DFT results

Task: estimate the r2SCAN result for Ti5NbBi2 (I4/mmm, no. 139).
Answer: mean atoms-in-molecules (AIM) charge on Ti 0.64 e, mean atoms-in-molecules (AIM) charge on Nb -0.71 e and mean atoms-in-molecules (AIM) charge on Bi -1.24 e

Task: estimate the r²SCAN+rVV10 result for Sr2SBr2 (P-3m1, no. 164).
Answer: electron band mass 0.62 m_e

Task: estimate the r2SCAN result for Sc6Cu5Al (Cmmm, no. 65).
Answer: minimum Sc–Cu interatomic distance 2.74 Å and minimum Sc–Al interatomic distance 2.87 Å

Task: estimate the r2SCAN result for Fe6Zn2CN (C2/m, no. 12).
Answer: second-order elastic constant C44 76.6 GPa, second-order elastic constant C55 77.3 GPa, second-order elastic constant C66 103 GPa, second-order elastic constant C15 8.6 GPa, second-order elastic constant C25 9.7 GPa and second-order elastic constant C35 13.4 GPa

Task: estimate the r²SCAN + spin-orbit coupling result for YHIBr (R3m).
Answer: spin splitting of the valence band 190 meV and energy separation of the spin-split conduction bands 20 meV

Q: What does r²SCAN + spin-orbit coupling give for Y2O2Se (I4/mmm)?
A: The E_g (r2SCAN+SOC) is 2.62 eV.

Task: estimate the HSE06 result for Ca incorporated on the Y sublattice in cubic Y2O3 (Ia-3, no. 206) (remark: the host may rearrange around Ca_Y(+1)).
Answer: (0/1+) donor level above the valence band 0.37 eV and donor ionization energy (0/1+) 5.28 eV

Task: estimate the r²SCAN+U and HSE06 result for TbFe3(BO3)4 (R32).
Answer: second-order elastic constant C11 343 GPa, second-order elastic constant C12 188 GPa, second-order elastic constant C13 111 GPa, second-order elastic constant C33 219 GPa, second-order elastic constant C44 50.3 GPa and second-order elastic constant C14 29.4 GPa